crystal	space group	case	method	average volume per atom [Å³/atom]
Ti2PtCuAl2	P-6m2	-2.4% uniaxial strain along [1-100]	HSE06 hybrid DFT	14.8
NiAgAl$_{5}$	R3m	-	DFT (PBEsol)	15.2